DFT results

InAlAg2MgSr (C2/m) / HSE06 / volume of the conventional unit cell (Z = 4): 576.8 Å³ / volume per atom: 24.03 Å³
YCaSi2Te6 (P2_1) / r2SCAN+rVV10 / volume of the conventional unit cell: 610.4 Å³ / number of atoms in the cell: 20
Pt2MnIn (Pmmn) / r2SCAN / volume of the conventional unit cell: 130.2 Å³ / number of atoms in the cell: 8
Sn3GeO8 (I-42m) / rigid-ion Morse (force field) / volume of the conventional unit cell (24 atoms): 269.6 Å³
TiNF (P4/nmm) / r2SCAN+D4 / volume of the conventional unit cell: 67.98 Å³ / number of atoms in the cell: 6
Zr2H3 (P4_2/mcm) / r2SCAN / volume of the conventional unit cell (Z = 2): 108.6 Å³
Zn6PtPd (P4/mmm) / r2SCAN / volume of the conventional unit cell (Z = 1): 111.3 Å³
MnIr4 (R-3m) / N12 (remark: not the ground state) / volume of the conventional unit cell (hexagonal axes, Z = 3): 202.6 Å³